DFT results

1. Y4RuAu (C2/c, monoclinic), Ru-99 Moessbauer spectrometry: DFT-r2SCAN isomer shift (IS) at the Ru site relative to Ru metal 0.19 mm/s, e²qQ for Ru 1.09 mm/s, EFG Vzz (Ru) 14.1 ×10²¹ V/m², η of the EFG at Ru 0.49
2. Ta3VRu2 (P4/mmm, tetragonal), Ru-99 Moessbauer spectrometry: DFT-r2SCAN isomer shift (IS) at the Ru site relative to Ru metal -0.02 mm/s, e²qQ for Ru -0.32 mm/s, EFG Vzz (Ru) -4.19 ×10²¹ V/m², η of the EFG at Ru 0.00
3. Zr2RuPdSb2 (I-42d, tetragonal), Ru-99 Moessbauer spectrometry: DFT-r2SCAN isomer shift (IS) at the Ru site relative to Ru metal -0.34 mm/s, e²qQ for Ru 0.05 mm/s, EFG Vzz (Ru) 0.59 ×10²¹ V/m², η of the EFG at Ru 0.00
4. LuRu4B4 (I41/acd), 99Ru Mössbauer spectrum: DFT-r2SCAN isomer shift (IS) at the Ru site relative to Ru metal -0.21 mm/s, e²qQ for Ru -0.44 mm/s, EFG Vzz (Ru) -5.67 ×10²¹ V/m², η of the EFG at Ru 0.88
5. YCoRu2C (P4/mmm, tetragonal), Ru-99 Moessbauer spectrometry: DFT-r2SCAN isomer shift (IS) at the Ru site relative to Ru metal -0.32 mm/s, e²qQ for Ru 0.51 mm/s, EFG Vzz (Ru) 6.55 ×10²¹ V/m², η of the EFG at Ru 0.78
6. Cs2ZnRu(CN)6 (Fm-3m, cubic), Ru-99 Moessbauer spectrometry: DFT-r2SCAN isomer shift (IS) at the Ru site relative to Ru metal -0.06 mm/s, e²qQ for Ru 0.00 mm/s